DFT results

1. tetragonal AuPdTiHf [P4mm]: r2SCAN reflectivity at 450 nm 50 %, reflectivity at 550 nm 49 %, reflectivity at 633 nm 54 %, reflectivity at 650 nm 54 %
2. hexagonal YGe₂ [P6/mmm]: mBEEF (remark: doubtful: it includes the strain energy of another functional's geometry) ΔH_f -0.5 eV atom⁻¹
3. Chevrel phase Mo₆CaS₈: r2SCAN averaged Ca self-IFC 43 N/m, averaged Mo self-IFC 292 N/m, averaged S self-IFC 149 N/m
4. tetragonal PdRh₉Ti₂ [P4/mmm]: r2SCAN titanium electric field gradient (V_zz) -0.61 ×10²¹ V/m², titanium electric field gradient (EFG) asymmetry parameter 0.00, magnitude of the Ti quadrupole coupling constant 3.64 MHz, highest nuclear quadrupole resonance frequency of titanium 0.780 MHz, palladium electric field gradient (V_zz) -2.52 ×10²¹ V/m², palladium electric field gradient (EFG) asymmetry parameter 0.00
5. orthorhombic Ir₃FeTa₂ [Cmmm]: r2SCAN density of electronic states g(E) within roughly 0.2 eV on either side of the Fermi level 0.408 states/eV per atom, shear modulus (VRH average) 143.6 GPa, polycrystalline Young's modulus (Hill) 373.4 GPa, Poisson's ratio from the Hill-averaged bulk and shear moduli 0.300, longitudinal acoustic velocity (polycrystalline average) 5.167 km s⁻¹, aggregate shear-wave velocity V_S 2.761 km s⁻¹
6. monoclinic Sc₃K₃Te₅Se [Cm]: r2SCAN ΔH_f -1.6 eV atom⁻¹
7. rhombohedral Al₂CuNi [R3m]: HSE12s+SOC calculated VBM–CBM gap 0.0 eV
8. schafarzikite-type NiSb₂O₄ (110), terminated by O over Sb and O: r²SCAN+U γ_surf 0.3 J m⁻²